{"formula": "Ir4PdPt3", "sg": "I4/mmm, #139", "xc": "PET-OMat-S (machine-learned potential)", "elastic constant C44 [GPa]": 159.7, "Poisson's ratio (Hill average)": 0.310, "longitudinal speed of sound in a polycrystal [km/s]": 4.615, "transverse speed of sound in a polycrystal [km/s]": 2.421, "elastic Debye temperature [K]": 327.1}
{"formula": "TiMoRu3Co3", "sg": "P4mm, #99", "xc": "PET-OMat-S (machine-learned potential)", "elastic constant C44 [GPa]": 147.3, "Poisson's ratio (Hill average)": 0.295, "longitudinal speed of sound in a polycrystal [km/s]": 6.082, "transverse speed of sound in a polycrystal [km/s]": 3.280, "elastic Debye temperature [K]": 464.3}